BiMgTe [#166] by HSE06 → computed electronic band gap 0.00 eV
K3NaOsO6 [#167] by r²SCAN → abs(CQ) for Na 3.98 MHz, highest nuclear quadrupole resonance frequency of sodium 1.99 MHz, EFG Vzz (O) 2.49 ×10²¹ V/m², (Vxx − Vyy)/Vzz at the O site 0.21, abs(CQ) for O 1.54 MHz, highest nuclear quadrupole resonance frequency of oxygen 0.458 MHz
gamma-Zn3(PO4)2 [#14], temperature: 300 K by r²SCAN → lattice thermal conductivity along the a axis 1.6 W/mK, lattice thermal conductivity along the b axis 0.96 W/mK, phonon thermal conductivity parallel to c 1.6 W/mK
CsLi2AcSb2 [#164] by r2SCAN+rVV10 → computed Eg^dir 1.31 eV, computed band gap including spin-orbit coupling 0.88 eV
Ti8Pt7Al15 [#44] by r²SCAN → titanium 3d density of states at the Fermi energy per eV per titanium atom 0.32, platinum 5d density of states at the Fermi energy per eV per platinum atom 0.066, aluminum 3p density of states at the Fermi energy per eV per aluminum atom 0.040
CaMg3O4 [#47] by HSE06 → computed electronic band gap 5.75 eV
LaAcO2(O2) [#8] by r2SCAN+SOC → SOC-induced valence-band spin splitting 11 meV, spin-orbit-induced spin splitting in the conduction band 8 meV
HoAgSn [#186], electrons in the conduction band by HSE06 → maximum PF/τ at room temperature 1.6 ×10¹⁰ W/(m K² s), maximum PF/τ at 600 K 5.9 ×10¹⁰ W/(m K² s), maximum PF/τ at 900 K 12 ×10¹⁰ W/(m K² s)
Cs3CeU2Te6 [#12] by r2SCAN+rVV10 → effective electron mass in the a direction 0.85 m_e, effective mass of electrons along the crystallographic b axis 0.85 m_e, me* (⊥ ab) 1.0 m_e
Sc3AsP [Pmmn] by r²SCAN → number of 3p electrons per phosphorus atom in filled states 4.1, EF-referenced center of mass of the occupied P 3p partial DOS -3.65 eV
Y6IrBr10 [#2], 193Ir Mössbauer parameters by r2SCAN+rVV10 → Ir IS vs. Ir metal 3.52 mm/s
Sr3La3YTe8 [#166] by r2SCAN+rVV10 → free-carrier plasma energy without interband screening 2.65 eV, smallest eigenvalue of the unscreened plasma frequency tensor 2.57 eV, ħω of the lowest plasmon 1.05 eV, spectral width of the transmission window above the plasmon 0.28 eV, opaque-surface solar absorptance α_sol 75 %, luminous transmittance T_lum for a 10 nm thin film 86 %
Pb3Ge2Sn [#156] by HSE12 → computed electronic band gap 0.00 eV
Bi2O2(SO4) [#15] by r2SCAN+rVV10 → density 7.80 g/cm3, formation energy ΔEcp relative to the most competing phases -60 meV atom⁻¹, crystal binding energy relative to isolated atoms 4.36 eV/atom
LiAg3Bi4Zr2O8Se4 [#21] by PBEsol → mean atomic volume 16.0 Å³/atom
K3P [#191] by HSE06 (remark: doubtful) → computed electronic band gap 0.20 eV
2H-CuAlO2, O self-interstitial (O_{i}) by r2SCAN with HSE06 band edges (remark: further charges may be stable) → no-phonon line energy for hole trapping by the defect in charge state -1 2.11 eV, relaxation energy for hole capture in charge state -1 0.50 eV, mean phonon energy ħω for hole capture at q = -1 54 meV, Huang–Rhys factor (lower bound) for hole capture in the -1 charge state 9.3, classical activation barrier to radiationless hole capture at a centre of charge -1 1.29 eV, Eem (radiative h⁺ capture, initial charge -1) 1.61 eV
NaCl-type HfC, ε_biax = +3% in the (111) plane by HSE06 → average DOS within approximately ±0.2 eV of the Fermi level 0.106 states/eV per atom, strain energy Es 37.65 meV atom⁻¹, average in-plane stress (tensile positive) 15.46 GPa
In2V2O7 [#8] by HSE06 → computed Eg^dir 2.48 eV
Li2Pu2Br7 [#2] by r2SCAN+rVV10 → Pu spin moment magnitude (with SOC) 5.01 μB, total spin magnetic moment with spin-orbit coupling 10.72 μB per formula unit
P42/mnm MoO2(100) on P21/c ZrO2(110) by r2SCAN+rVV10 (remark: this method failed a lab check: work of separation) → work of separation 1.32 J/m2
amorphous Ta2O5, Be substitutional on Ta (Be_{Ta}) by HSE06 (remark: this method missed its lab check; a learned potential made the glass; only 2 of 6 sites gave a value) → σ[ε_vert(-3→-2) − E_VBM] over sites 0.02 eV
KCr3O8 [C2/m] by r2SCAN+U and HSE06 → static dielectric constant 7.3
Ba2PdPt4In3 [#115] by r²SCAN → dNN(Pt–In) 2.66 Å, dNN(Pd–Pt) 2.76 Å, dNN(Ba–Pt) 3.47 Å
Fr2MoO2S2 [#15] by r2SCAN+rVV10 → average Bader volume per Fr atom 40.6 Å^3, average Bader volume per Mo atom 12.8 Å^3, average Bader volume per O atom 18.1 Å^3, average Bader volume per S atom 36.2 Å^3
AgAsO3 [#148] by r2SCAN shifted to the HSE06 gap → n∞ 2.02, ion-clamped dielectric constant 4.09, n at 589 nm 2.09, optical birefringence (λ → ∞) 0.027, optical anisotropy Δn (589 nm) 0.031, optical absorption edge at 1 μm⁻¹ (direct transitions only) 2.96 eV
Ba6RhAg3 [#14] by r²SCAN → mean atomic volume 41.8 Å³/atom
HfNiPd2 [#123] by r²SCAN → interband contribution to ε2 at 3 eV 25, interband contribution to ε2 at 5 eV 9.0
Mg6PtAg2 [#164] by r²SCAN → compression modulus 61 GPa
Ba2CaAlSn2 [#72] by r²SCAN → interband contribution to ε2 at 3 eV 15, interband contribution to ε2 at 5 eV 4.2
Ni2P2Se3S3 [#1], temperature: 600 K by r2SCAN+rVV10 → Λ_median of heat-carrying phonons 39 nm, median group velocity of heat-carrying phonons 3.1 km s⁻¹, median phonon lifetime (heat-carrying modes) 11 ps
CdNiF6 [#148] by r2SCAN+U → me* 5.30 m_e